Simulation summary

monoclinic Sr2Bi2O5 (P21/c), at 300 kelvin
functional: r²SCAN
lattice thermal conductivity within one 100 nm grain (a): 1.3 W/(m K)
lattice thermal conductivity within one 100 nm grain (b): 1.3 W/(m K)
lattice thermal conductivity within one 100 nm grain (c): 1.6 W/(m K)

hexagonal La3BeAlS7 (P63), at 600 kelvin
functional: r²SCAN
lattice thermal conductivity within one 100 nm grain (a): 0.83 W/(m K)
lattice thermal conductivity within one 100 nm grain (b): 0.83 W/(m K)
lattice thermal conductivity within one 100 nm grain (c): 1.5 W/(m K)

monoclinic CuSn2As3 (Cc), at 300 kelvin
functional: r²SCAN+rVV10
remark: metallic, and in good metals electrons carry most of the heat; the lattice part leaves out scattering by electrons, so may be too high
lattice thermal conductivity within one 100 nm grain (a): 5.0 W/(m K)
lattice thermal conductivity within one 100 nm grain (b): 4.7 W/(m K)
lattice thermal conductivity within one 100 nm grain (c): 5.1 W/(m K)

orthorhombic BaRh2Ge4S6 (Pbca), at 600 kelvin
functional: r²SCAN
lattice thermal conductivity within one 100 nm grain (a): 1.7 W/(m K)
lattice thermal conductivity within one 100 nm grain (b): 0.96 W/(m K)
lattice thermal conductivity within one 100 nm grain (c): 1.4 W/(m K)

trigonal CaMg2BiAs (P3m1), at 300 kelvin
functional: r²SCAN+rVV10
lattice thermal conductivity within one 100 nm grain (a): 2.5 W/(m K)
lattice thermal conductivity within one 100 nm grain (b): 2.5 W/(m K)
lattice thermal conductivity within one 100 nm grain (c): 1.7 W/(m K)

rhombohedral Sr3Bi2 (R-3), at 600 kelvin
functional: r²SCAN+rVV10
remark: metallic, and in good metals electrons carry most of the heat; the lattice part leaves out scattering by electrons, so may be too high
lattice thermal conductivity within one 100 nm grain (a): 0.46 W/(m K)
lattice thermal conductivity within one 100 nm grain (b): 0.46 W/(m K)
lattice thermal conductivity within one 100 nm grain (c): 0.42 W/(m K)

monoclinic Cd2P3I (C2/c), at 300 kelvin
functional: r²SCAN
lattice thermal conductivity within one 100 nm grain (a): 1.4 W/(m K)
lattice thermal conductivity within one 100 nm grain (b): 1.4 W/(m K)
lattice thermal conductivity within one 100 nm grain (c): 1.7 W/(m K)

tetragonal Mg2FeF6 (P42/mnm), at 300 kelvin
functional: r²SCAN+U
lattice thermal conductivity within one 100 nm grain (a): 7.6 W/(m K)
lattice thermal conductivity within one 100 nm grain (b): 7.6 W/(m K)
lattice thermal conductivity within one 100 nm grain (c): 8.3 W/(m K)

trigonal ZnS (P3m1), at 300 kelvin
functional: r²SCAN
lattice thermal conductivity within one 100 nm grain (a): 10 W/(m K)
lattice thermal conductivity within one 100 nm grain (b): 10 W/(m K)
lattice thermal conductivity within one 100 nm grain (c): 8.1 W/(m K)

monoclinic Mg2Si5N8 (Cc), at 300 kelvin
functional: r²SCAN
lattice thermal conductivity within one 100 nm grain (a): 5.0 W/(m K)
lattice thermal conductivity within one 100 nm grain (b): 4.2 W/(m K)
lattice thermal conductivity within one 100 nm grain (c): 5.2 W/(m K)

triclinic RbZnBP2O8 (P-1), at 600 kelvin
functional: r²SCAN
lattice thermal conductivity within one 100 nm grain (a): 1.4 W/(m K)
lattice thermal conductivity within one 100 nm grain (b): 0.83 W/(m K)
lattice thermal conductivity within one 100 nm grain (c): 0.96 W/(m K)

rhombohedral Sr6N2Te3 (R-3c), at 600 kelvin
functional: r²SCAN+rVV10
lattice thermal conductivity within one 100 nm grain (a): 0.69 W/(m K)
lattice thermal conductivity within one 100 nm grain (b): 0.69 W/(m K)
lattice thermal conductivity within one 100 nm grain (c): 1.0 W/(m K)

hexagonal GeSi (P-6m2), at 600 kelvin
functional: r²SCAN
lattice thermal conductivity within one 100 nm grain (a): 15 W/(m K)
lattice thermal conductivity within one 100 nm grain (b): 15 W/(m K)
lattice thermal conductivity within one 100 nm grain (c): 11 W/(m K)

tetragonal chalcocite (Cu2S), at 300 kelvin
functional: r²SCAN
lattice thermal conductivity within one 100 nm grain (a): 0.98 W/(m K)
lattice thermal conductivity within one 100 nm grain (b): 0.98 W/(m K)
lattice thermal conductivity within one 100 nm grain (c): 0.77 W/(m K)

rhombohedral SrMgTe2 (R-3m), at 300 kelvin
functional: r²SCAN+rVV10
lattice thermal conductivity within one 100 nm grain (a): 1.6 W/(m K)
lattice thermal conductivity within one 100 nm grain (b): 1.6 W/(m K)
lattice thermal conductivity within one 100 nm grain (c): 2.1 W/(m K)

orthorhombic Li2GeO3 (Cmc21), at 600 kelvin
functional: r²SCAN
lattice thermal conductivity within one 100 nm grain (a): 3.3 W/(m K)
lattice thermal conductivity within one 100 nm grain (b): 4.2 W/(m K)
lattice thermal conductivity within one 100 nm grain (c): 6.2 W/(m K)

orthorhombic NdCoO3 (Pnma), at 300 kelvin
functional: r²SCAN+U
lattice thermal conductivity within one 100 nm grain (a): 4.2 W/(m K)
lattice thermal conductivity within one 100 nm grain (b): 3.7 W/(m K)
lattice thermal conductivity within one 100 nm grain (c): 4.2 W/(m K)

triclinic AgV2O6 (P-1), at 600 kelvin
functional: r²SCAN
lattice thermal conductivity within one 100 nm grain (a): 3.6 W/(m K)
lattice thermal conductivity within one 100 nm grain (b): 2.6 W/(m K)
lattice thermal conductivity within one 100 nm grain (c): 2.4 W/(m K)

hexagonal CsSmO2 (P63/mmc), at 300 kelvin
functional: r²SCAN
lattice thermal conductivity within one 100 nm grain (a): 5.4 W/(m K)
lattice thermal conductivity within one 100 nm grain (b): 5.4 W/(m K)
lattice thermal conductivity within one 100 nm grain (c): 2.6 W/(m K)

tetragonal Ti2Pt2InBi (I-42d), at 300 kelvin
functional: r²SCAN
lattice thermal conductivity within one 100 nm grain (a): 4.0 W/(m K)
lattice thermal conductivity within one 100 nm grain (b): 4.0 W/(m K)
lattice thermal conductivity within one 100 nm grain (c): 3.6 W/(m K)

rhombohedral CaPtF6 (R-3), at 300 kelvin
functional: r²SCAN
lattice thermal conductivity within one 100 nm grain (a): 1.5 W/(m K)
lattice thermal conductivity within one 100 nm grain (b): 1.5 W/(m K)
lattice thermal conductivity within one 100 nm grain (c): 2.1 W/(m K)

CdI2-type MgI2, at 300 kelvin
functional: r²SCAN+rVV10
lattice thermal conductivity within one 100 nm grain (a): 3.0 W/(m K)
lattice thermal conductivity within one 100 nm grain (b): 3.0 W/(m K)
lattice thermal conductivity within one 100 nm grain (c): 0.46 W/(m K)

orthorhombic InGaS3 (Cmc21), at 600 kelvin
functional: r²SCAN+rVV10
lattice thermal conductivity within one 100 nm grain (a): 2.7 W/(m K)
lattice thermal conductivity within one 100 nm grain (b): 0.45 W/(m K)
lattice thermal conductivity within one 100 nm grain (c): 2.0 W/(m K)